First-principles data

BaIn2P2 [P63/mmc] | r2SCAN+rVV10 | rms displacement at 298 K (Ba, c) 0.105 Å | rms displacement at 298 K (Ba, perpendicular to c) 0.094 Å | rms displacement at 298 K (In, c) 0.091 Å | rms displacement at 298 K (In, perpendicular to c) 0.101 Å | rms displacement at 298 K (P, c) 0.097 Å | rms displacement at 298 K (P, perpendicular to c) 0.088 Å
dittmarite-type KNiPO$_4$·H$_2$O (110) surface, terminated by H (out of KH) over O, H, O, K (out of KH) and Ni | r2SCAN+U | moment within spheres of topmost atoms (Ni) 1.62 μB